At the PET-OMAD-S (machine-learned potential) level, YInCu (space group #107) shows a volume of the unit cell of 122.5 Å³, a number of atoms in the cell of 6 and a volume per atom of 20.42 Å³. According to r²SCAN+rVV10, tolbachite (copper(II) chloride) has a volume of the conventional unit cell (6 atoms) of 127.2 Å³. According to r²SCAN+rVV10, half-Heusler ScAuSn (space group #216) has a unit cell volume of 267.0 Å³ and a number of formula units Z of 4. At the hybrid DFT (HSE06) level, NaSO4 (space group #2) shows a conventional cell volume (12 atoms) of 158.4 Å³.